crystal  space group  system  method  result
Mg2HgZn3O6  C2, No. 5  -  mBJ  conduction-band effective mass 0.38 m_0
PbBrI  R3m  sheet, 2 layers  r2SCAN+rVV10  cleavage energy 0.18 J m⁻²
tetragonal lanthanum carbide  -  pressurized to 12 GPa  DFT (PBEsol)  minimum optical phonon frequency ω_min at the Γ point (imaginary modes negative) 338.6 cm-1
ordered Sn0.5Si0.5O2  I-4, No. 82  -1.2% axial strain in the [001] direction  DFT (r2SCAN)  mean lateral strain ε_lat 0.469 %
beta-PtO2  Pnnm  -  G₀W₀@r2SCAN  smallest vertical gap minus band gap by single-shot GW on r2SCAN orbitals 0.19 eV
LiYCl2  P63/mmc, No. 194  -  r2SCAN, of the electrons alone  Δn 1.689; index of refraction 3.392
NaMn2AlO6  Cmcm, No. 63  -  r2SCAN+rVV10  mass per unit volume 3.68 g/cm^3; formation energy with respect to competing phases 13 meV/atom; cohesive energy per atom 5.29 eV atom⁻¹
BaMn2Sb2  I4/mmm, No. 139  -  DFT (r2SCAN)  net magnetization 0.00 μ_B/atom